Computed values

compound & space group & functional & unit-cell volume (Z = 1) [Å³] & volume per atom [Å³] \\
\hline
triclinic K$_2$Ta$_{15}$O$_{32}$ & P-1 & r2SCAN & 628.2 & 12.82 \\